We ran PBEsol on BaZnS2 (space group #84) and found that its unit-cell volume (8 atoms) is 244.6 Å³ and its volume per atom is 30.58 Å³.
When TaN (space group #194) is calculated with PBEsol, the conventional cell volume (Z = 2) is 42.49 Å³.
We ran PBEsol on CdVO2Se (space group #123) and found that its cell volume V (Z = 1) is 72.62 Å³.
We ran PBEsol+U on Zr3VO (space group Pm-3m) and found that its unit cell volume (5 atoms) is 84.96 Å³.
When dhcp Pd (space group P63/mmc) is calculated with r2SCAN, the unit-cell volume (4 atoms) is 59.78 Å³ and the volume per atom is 14.95 Å³.
When SrLa2Mg (space group #71) is calculated with r2SCAN, the unit cell volume (Z = 2) is 299.6 Å³ and the volume per atom is 37.45 Å³.
We ran PBEsol on Mg3CdAg4 (space group #229) and found that its unit cell volume is 284.6 Å³ and its number of formula units Z is 2.
When MgCN2 (space group R-3m) is calculated with LDA, the cell volume (hexagonal axes) is 84.74 Å³ and the number of atoms in the cell is 12.